1. Co5Ti3 (Cmmm): DFT (r2SCAN) total spin moment per formula unit 5.09 μB